DFT results

We ran r²SCAN+rVV10 on UPaO₄Cl₂ (space group Cm) and found that its bulk modulus is 54 GPa.

When K₄BrCl₃ (space group Pm3̄m) is calculated with PET-OMAD-S (machine-learned potential), the bulk modulus is 17 GPa.

We ran PBEsol on InTi₃Ge (space group Pm3̄m) and found that its bulk modulus is 95 GPa.

We ran PET-OMAD-S (machine-learned potential) on Cu₂Pt (space group Immm) and found that its bulk modulus is 188 GPa.

We ran PBEsol on CdHgSeTe (space group Pmm2) and found that its bulk modulus is 46 GPa.

When V₃Zr (space group Fm3̄m) is calculated with SevenNet-0 (machine-learned potential), the bulk modulus is 135 GPa.

When Hf₄Si₃GeS₄ (space group I4̄2m) is calculated with PET-OMAD-S (machine-learned potential), the bulk modulus is 138 GPa.

When Ir₂Mg (space group Fd3̄m) is calculated with r2SCAN, the bulk modulus is 209 GPa.